## orthorhombic Cu1 In1 Pt2 in No. 65
optB86b-vdW results
volume of the conventional unit cell (8 atoms): 125.3 Å³
volume per atom: 15.66 Å³

## wurtzite BeO
r2SCANh results
volume of the conventional unit cell: 27.20 Å³
number of atoms in the cell: 4